Computed values

We ran r²SCAN with HSE06 band edges on the point defect Ge_As in RhAs2 (space group P2_1/c, #14) (Wyckoff position 4e (0.16, 0.13, 0.82), at the chemical potential limit most favorable to the defect) and found that its energy of defect formation with the Fermi level at the gap centre is 0.14 eV.